Calculations on CsCoO2 (P21) with r²SCAN+U yield a unit cell volume (16 atoms) of 289.0 Å³.

With PBEsol, we obtain for Ag3TlTiS4 (P-43m) a unit-cell volume (Z = 1) of 221.1 Å³ and a volume per atom of 24.57 Å³.

With r2SCAN, we obtain for Hf3NiSi3 (C2/m) a volume of the conventional unit cell of 444.6 Å³ and a number of formula units Z of 4.

With SevenNet-0 (machine-learned potential), we obtain for AgSn2Se3 (Immm) a conventional cell volume of 301.4 Å³, a number of formula units Z of 2 and a volume per atom of 25.12 Å³.

With PBE+D4, we obtain for In4TeSeS2 (R3m) a unit cell volume (hexagonal axes) of 697.2 Å³, a number of formula units Z of 3 and a volume per atom of 29.05 Å³.

With r²SCAN+rVV10, we obtain for Ag2MgInSe4 (I-4) a cell volume V of 427.2 Å³ and a number of formula units Z of 2.

With optB88-vdW, we obtain for Sc3Sb2Se (Immm) a cell volume of 287.1 Å³ and a number of atoms in the cell of 12.

With PBEsol, we obtain for D023 ZrAl3 a unit cell volume of 273.1 Å³ and a number of atoms in the cell of 16.

Calculations on PbGe3Te4 (R-3m) with r2SCAN yield a conventional cell volume (hexagonal axes, 24 atoms) of 685.4 Å³ and a volume per atom of 28.56 Å³.

With PET-OMat-S (machine-learned potential), we obtain for AlB2-type CrB2 a unit-cell volume of 22.67 Å³ and a number of atoms in the cell of 3.

Calculations on Co2In2Ge (P-3m1) with SevenNet-0 (machine-learned potential) yield a unit cell volume of 81.50 Å³ and a number of formula units Z of 1.

Calculations on TlIn2S4 (I-4) with r2SCAN yield a unit cell volume of 400.8 Å³ and a number of formula units Z of 2.

Calculations on double perovskite La2MgIrO6 with r2SCAN yield a unit cell volume of 248.6 Å³ and a number of atoms in the cell of 20.

With EAM (force field), we obtain for CoPd3Fe3 (R3m) a conventional cell volume (hexagonal axes) of 273.9 Å³ and a number of atoms in the cell of 21.

With PBE+D3(BJ), we obtain for InGaS2 (P-6m2) a cell volume of 190.8 Å³, a number of formula units Z of 2 and a volume per atom of 23.85 Å³.

Calculations on zinc-blende BeSe (F-43m) with SCAN yield a volume of the conventional unit cell (Z = 4) of 136.9 Å³ and a volume per atom of 17.11 Å³.

Calculations on cuprosklodowskite (CuU2Si2O10(OH)2·6H2O) with r²SCAN+U yield a cell volume (Z = 1) of 384.1 Å³.

Calculations on Ca6Sc2O (Fm-3m) with r2SCAN yield a cell volume V of 1125 Å³ and a number of formula units Z of 4.

Calculations on TiS2 (C2/m) with rev-vdW-DF2 yield a cell volume V (Z = 8) of 520.8 Å³.

Calculations on PbCaFeNbO6 (F-43m) with MACE-MPA-0 (machine-learned potential) yield a volume of the conventional unit cell (40 atoms) of 516.1 Å³.

With MACE-MPA-0 (machine-learned potential), we obtain for Li4H3O3Br (P21/m) a unit-cell volume of 284.6 Å³, a number of formula units Z of 2 and a volume per atom of 12.94 Å³.

Calculations on Pd2InGaSn2 (P-4m2) with HSE06 yield a unit cell volume of 126.4 Å³, a number of formula units Z of 1 and a volume per atom of 21.07 Å³.

Calculations on W4C3 (R-3m) with r²SCAN+rVV10 yield a unit cell volume (hexagonal axes, Z = 3) of 235.3 Å³.

With PBE+U, we obtain for Cs2CuMnF6 (R3m) a volume of the conventional unit cell (hexagonal axes) of 1048 Å³, a number of atoms in the cell of 60 and a volume per atom of 17.47 Å³.

Calculations on HfO2 (P42/nmc) with WC yield a conventional cell volume (Z = 2) of 65.42 Å³ and a volume per atom of 10.90 Å³.

Calculations on SiSSe (C2/m) with rev-vdW-DF2 yield a cell volume V (Z = 4) of 313.4 Å³.

With PET-OMat-S (machine-learned potential), we obtain for ScCoCuSn (F-43m) a cell volume of 251.5 Å³, a number of formula units Z of 4 and a volume per atom of 15.72 Å³.

Calculations on CaMgPt2O6 (C2/m) with r2SCAN yield a unit cell volume of 262.2 Å³ and a number of formula units Z of 2.

Calculations on Tl2ZnSnSe4 (I-42m) with r²SCAN+rVV10 yield a cell volume of 428.5 Å³ and a number of atoms in the cell of 16.

Calculations on HgAs2S4 (C2/m) with r2SCAN yield a volume of the conventional unit cell (Z = 4) of 660.9 Å³ and a volume per atom of 23.60 Å³.

With PBEsol, we obtain for InAl3P4 (R3m) a volume of the conventional unit cell (hexagonal axes, 24 atoms) of 519.0 Å³.

With r2SCAN, we obtain for BaYPd2P2 (P-3m1) a cell volume V of 128.9 Å³ and a number of atoms in the cell of 6.